| crystal | symmetry | system | functional | median free path (heat carriers) [nm] | median speed (heat carriers) [km/s] | median lifetime (heat carriers) [ps] |
|---|---|---|---|---|---|---|
| Ca3Sn2S7 | P63 | at 600 K | r2SCAN+rVV10 | 24 | 2.5 | 7.0 |
| Ba4Hf3O10 | I4/mmm, no. 139 | at 600 kelvin | DFT (r2SCAN) | 5.9 | 2.8 | 2.6 |
| CuBe2GaSe4 | I-42m, no. 121 | at 300 kelvin | DFT (r2SCAN) | 180 | 2.5 | 62 |
| baddeleyite-type TiO2 | - | at 300 kelvin | DFT (r2SCAN) | 12 | 4.0 | 2.7 |
| CaMg4S5 | C2/m | at 300 K | DFT (r2SCAN) | 14 | 3.6 | 3.9 |
| HfF4 | P42/m, no. 84 | at 300 kelvin | DFT (r2SCAN) | 25 | 3.2 | 6.9 |
| Mg2Cr3TiS8 | R-3m, no. 166 | at 300 kelvin | DFT (r2SCAN) | 120 | 3.4 | 30 |
| Ba2Ni7F18 | P-1, no. 2 | at 300 kelvin | r2SCAN+U | 32 | 2.5 | 9.9 |